First-principles data

Q: What does DFT (PBE) give for KNa3Br4 in Pm-3m?
A: The volume is 30.7 Å³/atom.

Q: What does DFT-LDA give for Ba2MoWO8 in I-4, No. 82 (remark: doubtful)?
A: The hole mass (harmonic mean over directions) is 2.724 m_e.